Computed values

1T-NbS2 (space group P-3m1) by r2SCAN+rVV10 => unit cell volume (Z = 1) 58.54 Å³
silver mercury gallium fluoride (Ag2HgGaF6) (space group C2/m) by DFT (PBEsol) => unit cell volume (20 atoms) 267.4 Å³